First-principles data

## bixbyite yttrium(III) oxide, Co_i migration, +1 charge state, unpaired electrons: 2
RPA+ on r2SCAN's orbitals results
remark: this method missed its lab check
migration barrier (in all three dimensions): 1.09 eV

## alpha-silver gallate, V_Ag migration, ion charge: 1, path: the easiest
r2SCAN on a learned potential's paths results
migration barrier: 0.54 eV

## CdTe, Sb migration by the interstitial mechanism, zinc-blende, charge +1
r2SCAN results
remark: The search reached its limit of time before it had tried every likely hop, so a lower path is likelier than usual; this method missed its lab check
migration barrier (in all three dimensions): 0.55 eV

## bulk 2H-tungsten(IV) selenide, interstitial vanadium diffusion, +2 charge state, unpaired electrons: 3
r2SCAN results
remark: r2SCAN's barrier changed by -0.15 eV from the smaller supercell to the larger, so it may not be converged in the cell's size; In r2SCAN, at the lowest form or the saddle, the supercell's whole layers have slid past each other by 0.3 Å, which one atom in a real crystal can't cause, so the real barrier may differ
migration barrier (within the (0 0 1) plane): 1.30 eV

## ordered zinc blende SiGe, B_i migration, -1 charge state
HSE06 results
migration barrier (in all three dimensions): 0.81 eV

## ordered crystalline indium gallium zinc oxide, He_i migration, neutral
HSE06 results
migration barrier (along [0 1 0]): 1.10 eV

## ZrO2, Cl migration by the interstitial mechanism, monoclinic, charge +1
RPA+ on r2SCAN's orbitals results
remark: The r2SCAN search in 96 sites also met a path whose top is at only about 1.2 eV; this method missed its lab check
migration barrier (within the (1 0 0) plane): 1.63 eV

## TiO2 (space group I41/amd), In migration by the interstitial mechanism, anatase, charge +3
r2SCAN results
migration barrier (in all three dimensions): 0.90 eV